According to r2SCAN, CeZr$_{2}$O$_{6}$ (Pca2$_{1}$, orthorhombic) has a density of 6.35 g/cm³, an energy above competing phases of 43 meV/atom and a cohesive energy of 7.29 eV/atom. At the r2SCAN level, LaMo$_{3}$B$_{3}$ (Pm-3n, cubic) shows a density of 6.96 g/cm³, an energy above competing phases of 605 meV/atom, a cohesive energy of 5.47 eV/atom and a states at Fermi level of 0.67 per eV per atom. According to rev-vdW-DF2, an atomically thin sheet of ordered Sn$_{0.5}$Ge$_{0.5}$Se (Pmc2$_{1}$, orthorhombic) (2 layers) has a cleavage energy of 0.54 J/m2. According to PET-OMat-S (machine-learned potential), half-Heusler TiNiSi has a formation energy of -0.75 eV/atom.